Calculated properties

PuCd2NaO6 (R3, No. 146) was studied in r2SCAN, where its unsigned on-site spin magnetic moment (Pu, w/ SOC) equals 1.10 Bohr magnetons and its net spin magnetic moment including spin–orbit interaction equals 0.97 μB per formula unit.
AlIrCoSc (F-43m, No. 216) was studied in r2SCAN, where its unsigned on-site spin magnetic moment (Co, w/ SOC) equals 1.04 Bohr magnetons.
Within r²SCAN+rVV10, CeKTeBr2 (Cmcm, No. 63) is found to have an unsigned on-site spin magnetic moment (Ce, w/ SOC) of 1.01 Bohr magnetons.
Fe2HgKI8 (P-1, No. 2) was studied in r²SCAN+U+rVV10, where its unsigned on-site spin magnetic moment (Fe, w/ SOC) equals 3.63 Bohr magnetons.
Within r2SCAN, RbCoHfS3 (P21/m) is found to have an unsigned on-site spin magnetic moment (Co, w/ SOC) of 1.72 Bohr magnetons.
Within r2SCAN, TaCrCuS4 (Imma, No. 74) is found to have an unsigned on-site spin magnetic moment (Cr, w/ SOC) of 2.69 Bohr magnetons.
PtFe2 (Pnma, No. 62) was studied in r2SCAN, where its unsigned on-site spin magnetic moment (Fe, w/ SOC) equals 3.09 Bohr magnetons, its unsigned on-site spin magnetic moment (Pt, w/ SOC) equals 0.38 Bohr magnetons and its net spin magnetic moment including spin–orbit interaction equals 6.30 μB per formula unit.
Rb2PuB2O6 (R-3m, No. 166) was studied in r²SCAN+U, where its unsigned on-site spin magnetic moment (Pu, w/ SOC) equals 3.42 Bohr magnetons and its net spin magnetic moment including spin–orbit interaction equals 3.86 μB per formula unit.
Li3MnU3S8 (R-3m) was studied in r2SCAN, where its unsigned on-site spin magnetic moment (Mn, w/ SOC) equals 4.37 Bohr magnetons, its unsigned on-site spin magnetic moment (U, w/ SOC) equals 2.02 Bohr magnetons and its net spin magnetic moment including spin–orbit interaction equals 11.66 μB per formula unit.
Within r2SCAN, PtMgCa2Ba (P4/mmm, No. 123) is found to have an unsigned on-site spin magnetic moment (Ba, w/ SOC) of 0.21 Bohr magnetons and a net spin magnetic moment including spin–orbit interaction of 0.81 μB per formula unit.
Within r2SCAN, PtNaF6 (R-3, No. 148) is found to have an unsigned on-site spin magnetic moment (Pt, w/ SOC) of 0.21 Bohr magnetons and a net spin magnetic moment including spin–orbit interaction of 0.52 μB per formula unit.
Cs3CeU2Te6 (C2/m) was studied in r²SCAN+rVV10, where its unsigned on-site spin magnetic moment (Ce, w/ SOC) equals 1.08 Bohr magnetons, its unsigned on-site spin magnetic moment (U, w/ SOC) equals 2.68 Bohr magnetons and its net spin magnetic moment including spin–orbit interaction equals 6.77 μB per formula unit.